DFT results

## Ca2CuIn8 (space group P4/mmm)
DFT (r2SCAN) results
hyperbolic window width: 0.00 eV
average interband ε₂ between 800 and 2500 nm: 63

## PuCu2Si2 (space group I4/mmm)
DFT (r2SCAN) results
remark: not the ground state
density of states N(E) averaged over approximately E_F ± 0.4 eV: 0.635 states/eV per atom
spin polarisation near the Fermi level: 60.50 %
max. atomic spin moment m_s: 4.798 Bohr magnetons

## Ba3GdTiS6 (space group R-3c, #167)
r2SCAN+rVV10 results
magnetization M: 0.00 Bohr magnetons per atom

## Ca2Zn4GaSi3 (space group P-4m2, #115)
DFT (r2SCAN) results
imaginary part of the dielectric constant due to interband transitions at 3 eV: 26
imaginary part of the dielectric constant due to interband transitions at 5 eV: 6.8